Compound; Space group; Functional; Unit cell volume [Å³]; Number of formula units Z
Y5ScP2As3Sb; Cm; r2SCAN; 583.6; 2